Computed values

Within DFT-r2SCAN, Br2 Ca1 H2 O2 Pb1 (Cm, monoclinic) is found to have a unit-cell volume of 293.8 Å³ and a number of atoms in the cell of 16.
Within DFT-r2SCAN, AlB2-type terbium diboride is found to have a conventional cell volume (Z = 1) of 36.87 Å³ and a volume per atom of 12.29 Å³.
Within DFT-r2SCAN, CaMgS$_{2}$ (calcium magnesium sulfide) (P4/mmm, tetragonal) is found to have a unit cell volume (Z = 1) of 82.40 Å³.
Sc4GeSe2 (Cmcm) was studied in DFT-r2SCAN, where its cell volume V equals 594.4 Å³ and its number of atoms in the cell equals 28.
TaO$_{2}$ (tantalum dioxide) (Pbca, orthorhombic) was studied in MACE-MPA-0 (machine-learned potential), where its unit cell volume equals 259.9 Å³ and its number of atoms in the cell equals 24.
Within vdW-DF-C09, LaPtZnAl$_{2}$ intermetallic (I4mm, tetragonal) is found to have a conventional cell volume of 195.5 Å³ and a number of formula units Z of 2.
CuHg2GaS4 (I-42m) was studied in DFT-r2SCAN, where its conventional cell volume equals 352.8 Å³, its number of atoms in the cell equals 16 and its volume per atom equals 22.05 Å³.
Within DFT-PBEsol, CsCdCl$_{3}$ (cesium cadmium chloride) (R$\bar{3}$m, rhombohedral) is found to have a unit cell volume (hexagonal axes, Z = 9) of 1322 Å³ and a volume per atom of 29.38 Å³.
Within DFT-r2SCAN, Au$_{3}$Si (gold silicide) (P6$_{3}$/mmc, hexagonal) is found to have a unit-cell volume of 138.9 Å³ and a number of formula units Z of 2.
Within MACE-MPA-0 (machine-learned potential), delta-AuSn (P63/mmc) is found to have a unit cell volume of 95.39 Å³, a number of atoms in the cell of 4 and a volume per atom of 23.85 Å³.
Within DFT-HSE06, SrMgAu$_{2}$Sn intermetallic (I$\bar{4}$m2, tetragonal) is found to have a unit cell volume of 244.6 Å³, a number of atoms in the cell of 10 and a volume per atom of 24.46 Å³.
Within BLYP, Ce1 K2 O8 P2 (I4$_{1}$/amd, tetragonal) is found to have a unit cell volume (Z = 4) of 883.0 Å³.
K$_{4}$BeN$_{2}$ (potassium beryllium nitride) (R$\bar{3}$m, rhombohedral) was studied in r2SCAN+rVV10, where its cell volume V (hexagonal axes, Z = 3) equals 436.2 Å³.
KLaZrBiO6 (F-43m) was studied in MACE-MPA-0 (machine-learned potential), where its volume of the unit cell (Z = 4) equals 618.7 Å³ and its volume per atom equals 15.47 Å³.
SrScS$_{2}$ (strontium scandium sulfide) (R$\bar{3}$m, rhombohedral) was studied in DFT-r2SCAN, where its unit cell volume (hexagonal axes, Z = 3) equals 261.4 Å³.
Within HSE06+D3, cubic cesium sodium iron chloride is found to have a unit cell volume of 1074 Å³ and a number of atoms in the cell of 40.